According to r2SCAN+D3(BJ), CdSiS3 in R-3, no. 148 has a lowest optical phonon at the zone centre (negative if imaginary) of 58.61 cm⁻¹.
According to PET-OMat-S (machine-learned potential), MgZn2S2Te in P3m1, no. 156 has a lowest optical phonon at the zone centre (negative if imaginary) of 42.63 cm⁻¹, a mean lattice thermal conductivity at 300 K of 6.756 W/(m K), a lattice thermal conductivity across the c axis at 300 K of 7.577 W/(m K), a lattice thermal conductivity along the c axis at 300 K of 5.114 W/(m K) and a mean lattice thermal conductivity at 300 K with a single isotope of each element of 6.949 W/(m K).
At the r²SCAN level, Rb2SnCd2Te4 in C2/m, no. 12 shows a lowest optical phonon at the zone centre (negative if imaginary) of 20.61 cm⁻¹.
According to r²SCAN, AlInO2 in I4mm, no. 107 (uniaxial [110] strain of +2%) has a lowest optical phonon at the zone centre (negative if imaginary) of 202.8 cm⁻¹, a mean electronic relative permittivity of 4.433 and a long-wavelength refractive index (mean over directions) of 2.106.